Simulation summary

LuLi (Pm-3m) was studied in PET-MAD-S 1.6 (machine-learned potential), where its unit cell volume equals 44.89 Å³ and its number of formula units Z equals 1.